DFT results

According to r²SCAN+rVV10, ordered CdTe0.2S0.8 (I-4m2, No. 119) has a specific heat (300 K) of 0.287 J/(g K).
According to r²SCAN+rVV10, molybdenite (MoS2) (P6_3/mmc, No. 194) has a specific heat (300 K) of 0.392 J/(g K).
According to r2SCAN, Al5C3N (P6_3mc, No. 186) has a specific heat (300 K) of 0.802 J/(g K).
According to r2SCAN, ordered In0.75Al0.25P (P-43m, No. 215) has a specific heat (300 K) of 0.358 J/(g K).
At the r2SCAN level, BaGa4O7 (P6_3/m, No. 176) shows a specific heat (300 K) of 0.438 J/(g K).